DFT results

SbSiSe4 in C2/m, No. 12, NM calculation by r2SCAN+rVV10 => average volume per atom 33.3 Å3/atom
HfTaF6 (hafnium tantalum fluoride) in Fm-3m, No. 225 by SCAN+rVV10 (remark: doubtful: a missing or small moment may come from starting with too little spin, or none) => average volume per atom 17.2 Å3/atom